{"formula": "NiAs-type PtSn", "sg": "P6_3/mmc", "xc": "DFT (PBEsol)", "volume of the unit cell (Z = 2) [Å³]": 80.11}
{"formula": "MgNiGe2", "sg": "Cmcm", "xc": "DFT (PBEsol)", "volume of the conventional unit cell [Å³]": 261.3, "number of formula units Z": 4}
{"formula": "Hg3S2", "sg": "C2/c", "xc": "HSE06+D3", "unit cell volume (Z = 4) [Å³]": 472.8, "volume per atom [Å³]": 23.64}
{"formula": "Ta2Nb3Ge", "sg": "R-3m", "xc": "DFT (PBEsol)", "conventional cell volume (hexagonal axes) [Å³]": 313.0, "number of atoms in the cell": 18, "volume per atom [Å³]": 17.39}
{"formula": "K2HSI", "sg": "P2_1/m", "xc": "DFT (r2SCAN)", "unit cell volume [Å³]": 316.5, "number of atoms in the cell": 10, "volume per atom [Å³]": 31.65}
{"formula": "Ta5Nb3O12", "sg": "P1", "xc": "DFT (r2SCAN)", "volume of the unit cell [Å³]": 273.7, "number of formula units Z": 1, "volume per atom [Å³]": 13.69}
{"formula": "AlNbAs2Cl2", "sg": "P2/m", "xc": "r2SCAN+rVV10", "unit cell volume (Z = 1) [Å³]": 125.6}
{"formula": "Hg7In", "sg": "Fm-3m", "xc": "DFT (r2SCAN)", "unit-cell volume (32 atoms) [Å³]": 853.3}
{"formula": "Ca3AgAlAs2Se2", "sg": "P21/c", "xc": "hybrid DFT (HSE06)", "volume of the unit cell (36 atoms) [Å³]": 859.3}
{"formula": "CeSi5", "sg": "Immm", "xc": "DFT (r2SCAN)", "unit-cell volume (Z = 2) [Å³]": 210.0}
{"formula": "TiCu2Al4", "sg": "R3m", "xc": "PET-OMAD-S (machine-learned potential)", "unit cell volume (hexagonal axes) [Å³]": 308.0, "number of atoms in the cell": 21}
{"formula": "MgZr8", "sg": "I4/mmm", "xc": "DFT (r2SCAN)", "unit cell volume [Å³]": 416.9, "number of atoms in the cell": 18}
{"formula": "ordered Hf0.5Zr0.5N", "sg": "P4/mmm", "xc": "AM05", "unit cell volume [Å³]": 46.07, "number of atoms in the cell": 4}
{"formula": "HfAu2", "sg": "I4/mmm", "xc": "SevenNet-0 (machine-learned potential)", "cell volume [Å³]": 112.5, "number of formula units Z": 2}
{"formula": "Mg5CdTe2SSe3", "sg": "Pmm2", "xc": "PET-OMat-S (machine-learned potential)", "unit cell volume (Z = 1) [Å³]": 273.9}
{"formula": "CO2", "sg": "Pnma", "xc": "r2SCAN+rVV10", "conventional cell volume (Z = 4) [Å³]": 162.4}
{"formula": "α-SnO", "sg": "P4/nmm", "xc": "r2SCANh", "volume of the conventional unit cell (4 atoms) [Å³]": 71.36, "volume per atom [Å³]": 17.84}
{"formula": "Ca2Ni4AgSb3", "sg": "P-4m2", "xc": "PET-OMat-S (machine-learned potential)", "cell volume [Å³]": 194.3, "number of formula units Z": 1}
{"formula": "ScTeH", "sg": "P-6m2", "xc": "DFT-LDA", "cell volume V [Å³]": 46.29, "number of atoms in the cell": 3}
{"formula": "Al2NP", "sg": "R3m", "xc": "MACE-MPA-0 (machine-learned potential)", "cell volume V (hexagonal axes, 12 atoms) [Å³]": 181.9}
{"formula": "K4CdPu3O12", "sg": "Im-3m", "xc": "DFT (r2SCAN)", "conventional cell volume [Å³]": 608.0, "number of formula units Z": 2, "volume per atom [Å³]": 15.20}
{"formula": "NaCaB5O6(OH)6·5H2O", "sg": "P-1", "xc": "PBE+D3", "unit cell volume [Å³]": 670.4, "number of formula units Z": 2}
{"formula": "InTaO3", "sg": "R-3", "xc": "r2SCAN+rVV10", "unit cell volume (hexagonal axes, Z = 6) [Å³]": 505.5, "volume per atom [Å³]": 16.85}
{"formula": "Ag2CuAl4", "sg": "Imm2", "xc": "EAM (force field)", "unit-cell volume [Å³]": 225.5, "number of atoms in the cell": 14, "volume per atom [Å³]": 16.11}